DFT results

Q: What does HSE06 give for trigonal SrCuTeO6 [#149]?
A: The calculated band gap is 0.00 eV.

Q: What does r2SCAN give for tetragonal SiPd2 [#139] (remark: doubtful)?
A: The Fermi velocity averaged over the Fermi surface is 8.284 10⁵ m/s.